r2SCAN run on PdGeS (space group Pca21) finished: BTE-calculated LTC along the a axis at room temperature using r2SCAN = 17.91 W m-1 K-1, b-axis κ_l at room temperature obtained by solving the BTE with the r²SCAN functional = 14.74 W m-1 K-1, lattice thermal conductivity along [001] at room temperature obtained by solving the BTE with r2SCAN force constants = 19.45 W m-1 K-1, phonon mean free path at which the normalized cumulative κ_L reaches 0.5 (BTE with r2SCAN, T = 300 K) = 122.7 nm, isotopically pure average lattice thermal conductivity at room temperature (r2SCAN, BTE) = 18.29 W m-1 K-1, Γ_4ph/Γ_total of heat-carrying phonons at room temperature (r2SCAN, BTE) = 3.0 %
r2SCAN run on HfRhIrZn (space group F-43m, No. 216) finished: superconducting critical temperature T_c at μ* = 0.10 = 0.00 K, superconducting critical temperature T_c at μ* = 0.16 = 0.00 K